Computed values

Within GGA-PBEsol, Hf₃NaN₄ [R3̄m, #166] is found to have a unit cell volume (hexagonal axes) of 291.8 Å³, a number of atoms in the cell of 24 and a volume per atom of 12.16 Å³. Within r²SCAN, MnIr₄ [C2/m, #12] is found to have a unit cell volume of 141.2 Å³ and a number of atoms in the cell of 10. Within GGA-PBEsol, CaHoPd2 [Fm-3m] (remark: not the ground state) is found to have a unit cell volume (Z = 4) of 331.6 Å³. In₂ScGaN₄ [Cm, #8] was studied in r²SCAN, where its unit cell volume equals 184.7 Å³ and its number of formula units Z equals 2. Within HSE, BaGe₂Te₃ [P3̄m1, #164] is found to have a unit cell volume of 190.8 Å³, a number of atoms in the cell of 6 and a volume per atom of 31.79 Å³. Within r2SCAN+rVV10, PdInSb [F-43m] is found to have a unit cell volume (12 atoms) of 267.5 Å³ and a volume per atom of 22.29 Å³. Within MS-PBEl, Ta3NbMo2 [P4/mmm] is found to have a unit cell volume of 101.4 Å³ and a number of formula units Z of 1. PdSn2 [Pnnm] was studied in HSEsol, where its unit cell volume equals 130.7 Å³, its number of atoms in the cell equals 6 and its volume per atom equals 21.79 Å³. GaTiZr₂C [Cmcm, #63] was studied in r2SCAN+D3(BJ)-ATM, where its unit cell volume equals 330.3 Å³ and its number of atoms in the cell equals 20. Within SevenNet-0 (machine-learned potential), TiNbSr₂O₆ [P4/mmm, #123] is found to have a unit cell volume of 130.2 Å³ and a number of formula units Z of 1. Within r2SCAN+rVV10, KO₂F₂ [C2/m, #12] is found to have a unit cell volume (Z = 2) of 159.6 Å³ and a volume per atom of 15.96 Å³. Within LDA, BaSi [Cmcm, #63] is found to have a unit cell volume (Z = 4) of 234.6 Å³ and a volume per atom of 29.33 Å³. Within SevenNet-l3i5 (machine-learned potential), MoZrCN [P3m1, #156] is found to have a unit cell volume of 47.45 Å³ and a number of atoms in the cell of 4. LiYbTe2 [P4/mmm] was studied in PET-OMat-S (machine-learned potential), where its unit cell volume equals 110.6 Å³ and its number of atoms in the cell equals 4. Zn₂SSe [P3m1, #156] was studied in SevenNet-l3i5 (machine-learned potential), where its unit cell volume equals 87.92 Å³ and its number of formula units Z equals 1. ordered Cd₀.₂₅Zn₀.₇₅Se [Pm, #6] was studied in GGA-PBEsol, where its unit cell volume (8 atoms) equals 189.5 Å³.